orthorhombic potassium tetrafluoroferrate(III) (KFeF4) in Cmcm, No. 63 by r²SCAN+U → cell volume V 366.5 Å³, number of formula units Z 4
orthorhombic Sc4BiTe3 in Cmmm, No. 65 by SevenNet-l3i5 (machine-learned potential) → unit cell volume 412.7 Å³, number of formula units Z 2